DFT results

In4AlSb2As3 in R3m by MACE-MPA-0 (machine-learned potential) -> cell volume (hexagonal axes) 930.6 Å³, number of formula units Z 3
NaVO2 in C2/m by r2SCAN+rVV10 -> unit cell volume (8 atoms) 81.03 Å³, volume per atom 10.13 Å³
SnWS2Se2 in P2/m by DFT-LDA -> unit cell volume (6 atoms) 125.3 Å³
C23H29O4P in P1 by r2SCAN+rVV10 -> unit cell volume 527.8 Å³, number of atoms in the cell 57
3C-SiC by PBE+D3(BJ) -> volume of the conventional unit cell 82.25 Å³, number of formula units Z 4
In5P2As2Sb in I-4m2 by DFT-LDA -> unit cell volume 548.0 Å³, number of atoms in the cell 20, volume per atom 27.40 Å³
Gd4Lu3ScO12 in P-1 by SevenNet-l3i5 (machine-learned potential) -> unit cell volume 272.6 Å³, number of atoms in the cell 20
Y2GeSnO7 in Cm by MACE-MPA-0 (machine-learned potential) -> unit-cell volume 337.9 Å³, number of atoms in the cell 22
LaCuOSe in P4/nmm by revTPSS -> unit cell volume (Z = 2) 141.4 Å³
MnCoAl2 in P4/mmm by rVV10 -> cell volume V 48.79 Å³, number of atoms in the cell 4, volume per atom 12.20 Å³
WTa2Se6 in P-6m2 by r2SCAN+rVV10 -> cell volume V (Z = 1) 201.6 Å³, volume per atom 22.40 Å³
SiTe2 in I-42d by rev-vdW-DF2 -> cell volume (12 atoms) 401.2 Å³
Sn2GeSiO8 in C2 by r2SCAN meta-GGA -> conventional cell volume 383.8 Å³, number of formula units Z 2, volume per atom 15.99 Å³
LaBi2 in Cmmm by MACE-MPA-0 (machine-learned potential) -> unit cell volume (12 atoms) 393.6 Å³, volume per atom 32.80 Å³
GdRu3B2 in P6/mmm by r2SCAN meta-GGA -> conventional cell volume 78.96 Å³, number of atoms in the cell 6
HfN2O6F2 in P-3m1 by SevenNet-l3i5+D3(BJ) (machine-learned potential) (remark: doubtful: it relaxed to a cell whose proportions differ from the given one's by over 8%) -> volume of the conventional unit cell (Z = 1) 125.6 Å³, volume per atom 11.42 Å³
LiMg2N2 in P-3m1 by r2SCAN meta-GGA -> volume of the conventional unit cell (5 atoms) 52.70 Å³
Cs3Ge9(NH3)2 in P21/c by r2SCAN meta-GGA -> cell volume V (Z = 4) 1946 Å³
WMoN2 in R-3m by r2SCAN meta-GGA -> unit cell volume (hexagonal axes) 122.0 Å³, number of formula units Z 3
CsGaSe2 in C2/c by r2SCAN meta-GGA -> unit-cell volume (16 atoms) 559.7 Å³
Zn2SiTe4 in I-4 by r2SCAN meta-GGA -> cell volume 416.2 Å³, number of atoms in the cell 14, volume per atom 29.73 Å³
gray tin (Sn) by SCAN -> cell volume V (8 atoms) 279.9 Å³
1T-ZrS2 by r2SCAN meta-GGA -> unit-cell volume (Z = 1) 72.03 Å³
C15 ZrNi2 by vdW-DF-cx -> volume of the conventional unit cell 326.6 Å³, number of formula units Z 8
half-Heusler LuPtSb in F-43m by PET-OMat-S (machine-learned potential) -> cell volume V (Z = 4) 278.4 Å³, volume per atom 23.20 Å³
Sr3Al2Ge3O12 in Ia-3d by HSE06 hybrid DFT -> volume of the unit cell 1912 Å³, number of formula units Z 8, volume per atom 11.95 Å³
RbCuMnS2 in I-4m2 by PET-OMat-S (machine-learned potential) -> cell volume 222.2 Å³, number of formula units Z 2
BaMgAg2V2O8 in P-3 by HSE06 hybrid DFT -> unit cell volume (Z = 1) 191.6 Å³
SrHgSi in P63/mmc by r2SCAN+rVV10 -> unit-cell volume 154.7 Å³, number of atoms in the cell 6
AlZr in P-6m2 by DFT (PBE) -> cell volume 40.04 Å³, number of formula units Z 1, volume per atom 20.02 Å³
Pb3Si2C3 in Fmm2 by DFT-LDA -> cell volume 582.1 Å³, number of formula units Z 4, volume per atom 18.19 Å³
Li2TiF6 in P-31m by DFT (PBEsol) -> unit cell volume 91.20 Å³, number of atoms in the cell 9, volume per atom 10.13 Å³